Simulation summary

| crystal | space group | case | functional | remark | result |
|---|---|---|---|---|---|
| Li₂SrPbSb₂ | P3̄m1 | - | r2SCAN+rVV10 | - | basal-plane hole effective mass 0.27 m_0; hole effective mass along c 0.35 m_0 |
| TiC on an O-terminated diamond(111) substrate | - | - | r2SCAN meta-GGA | - | interfacial energy per unit area (γ_int) -2.97 J/m^2 |
| BaCa2Ag | P4/mmm | - | MACE-MPA-0 (machine-learned potential) | - | C44 10.66 GPa; ν (Hill average) 0.265; vL (polycrystal) 3.097 km/s; transverse elastic wave velocity in the polycrystal 1.751 km/s; Debye temperature (elastic) 172.2 K |
| Ni3Ag2Bi | P-6m2 | on the lattice of Ni3In2Bi | SevenNet-0 (machine-learned potential) | without LO-TO splitting | ω_max(Γ) 188 cm^-1 |
| ZnGa₂Te₂S₂ | C2 | - | r2SCAN+rVV10 | - | elastic constant C46 0.0 GPa |
| YCuSb2 | P4/nmm | (100) surface, 4.3 Å film | HSE06 hybrid DFT | doubtful | calculated E_gap 0.61 eV |
| CaAg2S2 | P-3m1 | - | DFT-LDA | - | Debye temperature (elastic) 300.4 K |
| K₄Mg₃MnF₁₂ | Im3̄m | - | r2SCAN+U | - | average K Bader charge 0.89 e; average Mg Bader charge 1.79 e; average Mn Bader charge 1.64 e; average F Bader charge -0.88 e |
| LuZrGe | P4/nmm | in the ScZrGe lattice | DFT-LDA | - | calculated E_gap 0.00 eV |
| LiH4IO6·H2O | P-1 | - | r2SCAN+rVV10 | - | CBM effective mass 0.83 m_0 |
| Ta₂RuPd | P4/mmm | - | r2SCAN meta-GGA | - | PDOS(EF) of tantalum 5d orbitals per eV per atom of Ta 0.88; PDOS(EF) of ruthenium 4d orbitals per eV per atom of Ru 0.51; PDOS(EF) of palladium 4d orbitals per eV per atom of Pd 0.25 |
| Ta2WSeS5 | Cm | - | r2SCAN+rVV10 | - | DOS at EF with SOC 0.52 per eV per atom |
| BiMgCo₃O₈ | R3̄m | - | r2SCAN+U | - | basal-plane hole effective mass 3.1 m_0; hole effective mass along c 17 m_0 |
| Sr₅Bi₂O₂ | P4/mmm | - | r2SCAN with spin–orbit coupling | The undoped crystal's own electrons and holes change the coefficient by 10 μV/K or more up to 10¹⁸ per cm³ at 600 K and up to 10¹⁹ at 900 K, and the second set's often at heavier doping and lower temperature too. Those values hang on the gap, and on giving electrons and holes the same relaxation time. r2SCAN usually makes a gap too narrow. HSE06 gives these bands a gap of 0.63 eV | intrinsic σ/τ at 300 K 0.00011 ×10¹⁸ per Ω m s; intrinsic σ/τ at 600 K 0.028 ×10¹⁸ per Ω m s; intrinsic σ/τ at 900 K 0.23 ×10¹⁸ per Ω m s |
| ordered Ba₀.₅Sr₁.₅Sn | Pmc2₁ | - | r2SCAN meta-GGA | - | maximum thickness-shear-mode (TSM) coupling coefficient k² 0.4 %; max. e31,f (clamped film) 0.17 C/m²; largest energy harvesting figure of merit e31,f²/ε 0.12 GPa |
| Zn₃TeS₂ | Cmc2₁ | - | r2SCAN meta-GGA | - | r2SCAN electronic dielectric constant 6.27 |
| W₄Mo₃ | R3̄m | -2.4% (0001) biaxial strain | EAM (force field) | - | strain energy Es 29.40 meV atom⁻¹; avg. in-plane stress (+ = tension) -12.50 GPa |
| ZrPtRuZn | F4̄3m | - | HSE06 hybrid DFT | - | lowest zone-center optical phonon frequency (negative if imaginary) 162.0 cm^-1 |
| RaAsF | Cmcm | - | r2SCAN+rVV10 | - | PDOS(EF) of radium 6d orbitals per eV per atom of Ra 0.085; PDOS(EF) of arsenic 4s orbitals per eV per atom of As 0.031; PDOS(EF) of arsenic 4p orbitals per eV per atom of As 0.38; PDOS(EF) of fluorine 2p orbitals per eV per atom of F 0.006 |
| melt-quenched amorphous Se-Ge-Si (27 at.% Ge and 18 at.% Si, balance Se) | - | - | HSE06 hybrid DFT | a learned potential made the glass | calculated electronic band gap ignoring tail states 2.150 eV |
| Rb₂TiTeO₆ | Fm3̄m | - | G0W0 with spin-orbit coupling | - | calculated E_gap 3.01 eV |
| Ti₆Al₂N | Fm3̄m | - | DFT (PBEsol) | - | formation energy from the elements -0.69 eV/atom |
| Sn₃Se₄ | C2/m | - | r2SCAN+rVV10 | has imaginary modes; without LO-TO splitting | ω_max(Γ) 192 cm^-1 |
| Li₂NaInCl₆ | R3 | -1.6% (101̄0) biaxial strain | GW (G0W0 from HSE06) | - | calculated minimum direct energy gap 6.837 eV |